First-principles data

BaLi2O4Ti (I-42m) ([001] axis strained uniaxially by +0.75%) was studied in r2SCAN, where its lattice parameter a equals 5.430 angstrom, its cell length c equals 7.239 angstrom, its density equals 4.094 g/cm3, its mean distance to the closest neighbouring atom equals 1.994 angstrom, its smallest first-neighbour distance of oxygen equals 1.827 angstrom and its longest O bond length in the first coordination shell equals 1.827 angstrom.

Within HSE06, HgI4SnTl2 (C2/m) is found to have a lattice parameter a of 15.09 angstrom, a b lattice parameter of 4.723 angstrom, a cell length c of 10.11 angstrom, a density of 6.167 g/cm3, a mean distance to the closest neighbouring atom of 3.308 angstrom and a β (conventional cell) of 112.5 °.